DFT results

With r²SCAN+rVV10, we obtain for CuAu3S2 (space group R-3m) a mass density of 8.67 g/cm^3, an E_hull (compound itself excluded from the hull) of 78 meV atom⁻¹ and a cohesive energy per atom of 3.67 eV/atom.
With GGA-PBE, we obtain for eta-Ta2N3 a mass density of 13.30 g/cm^3, a cohesive energy per atom of 7.44 eV/atom and a N(E_F) of 0.30 per eV per atom.
With r²SCAN, we obtain for LiPdGa (space group No. 62) a mass density of 7.23 g/cm^3, a cohesive energy per atom of 3.45 eV/atom and a N(E_F) of 0.224 per eV per atom.
With r²SCAN, we obtain for BP (space group P63/mmc) a mass density of 1.85 g/cm^3, an E_hull (compound itself excluded from the hull) of 405 meV atom⁻¹ and a cohesive energy per atom of 4.87 eV/atom. As measured, BP (F-43m) has a cohesive energy of 229 kcal/mol (four-coordinate structure). As measured, BP (cubic, F-43m) has a density of 2.9 g/cm³ (298 K).
Calculations on BiPt3Se5 (space group No. 146) with r²SCAN yield a mass density of 9.90 g/cm^3, an E_hull (compound itself excluded from the hull) of 36 meV atom⁻¹, a cohesive energy per atom of 3.95 eV/atom and a N(E_F) of 0.30 per eV per atom.
Calculations on Ba2Pd2Hg (space group No. 71) with r²SCAN+rVV10 yield a mass density of 8.45 g/cm^3, an E_hull (compound itself excluded from the hull) of 50 meV atom⁻¹, a cohesive energy per atom of 3.40 eV/atom and a N(E_F) of 0.71 per eV per atom.
With r²SCAN, we obtain for Sc2Se3 (space group P-31m) a mass density of 4.46 g/cm^3, an E_hull (compound itself excluded from the hull) of 46 meV atom⁻¹ and a cohesive energy per atom of 5.05 eV/atom. Measurements on Sc2Se3 (Fddd) find a cohesive energy of 4.91 eV per atom (heats of formation). Measurements on Sc2Se3 (Sc2S3 type, orthorhombic, Fddd) find a density of 4.55 g/cm³ (298 K).
With r²SCAN, we obtain for ZnAl2Se4 (zinc aluminum selenide) (space group No. 121) a mass density of 4.30 g/cm^3 and a cohesive energy per atom of 3.66 eV/atom. In experiments on ZnAl2Se4 (chalcopyrite type, I-4), the density is 4.37 g/cm³.
With GGA-PBEsol, we obtain for TaAl2 (space group I4/mmm) a mass density of 7.950 g/cm^3, a mean nearest-neighbour distance of 2.785 Å, an a-axis lattice constant of 2.785 Å, a length of lattice vector c of 12.65 Å and an avg. NN distance at the Ta site (12 neighbors) of 2.840 Å.
With r²SCAN, we obtain for InGaTe2 (space group No. 8) a mass density of 5.28 g/cm^3, an E_hull (compound itself excluded from the hull) of 12 meV atom⁻¹ and a cohesive energy per atom of 2.89 eV/atom.
Calculations on NaNbNF3 (space group Cmc21) with r²SCAN+rVV10 yield a mass density of 3.89 g/cm^3, an E_hull (compound itself excluded from the hull) of 154 meV atom⁻¹ and a cohesive energy per atom of 5.14 eV/atom.
Calculations on Pb3La2Cl12 (space group No. 147) (spin-restricted) with r²SCAN+rVV10 yield a mass density of 4.95 g/cm^3 and a cohesive energy per atom of 4.08 eV/atom.
With GGA-PBE, we obtain for natisite-type lithium titanosilicate a mass density of 3.00 g/cm^3, an E_hull (compound itself excluded from the hull) of -10 meV atom⁻¹ and a cohesive energy per atom of 5.90 eV/atom.
Calculations on 15R-zinc(II) sulfide with r²SCAN yield a mass density of 4.13 g/cm^3, an E_hull (compound itself excluded from the hull) of -597 meV atom⁻¹ and a cohesive energy per atom of 3.19 eV/atom. In experiments on ZnS (hexagonal, P63mc), the density is 4.09 g/cm³. In experiments on ZnS (sphalerite, F-43m), the cohesive energy is 3.17 eV per atom.
Calculations on YbNi2Al3 (space group No. 191) with r²SCAN yield a mass density of 6.58 g/cm^3, an E_hull (compound itself excluded from the hull) of 47 meV atom⁻¹, a cohesive energy per atom of 4.25 eV/atom and a N(E_F) of 1.03 per eV per atom.
Calculations on Mg4Mn5(AsO4)6 (space group No. 82) with r²SCAN+U yield a mass density of 4.35 g/cm^3 and an E_hull (compound itself excluded from the hull) of -8 meV atom⁻¹.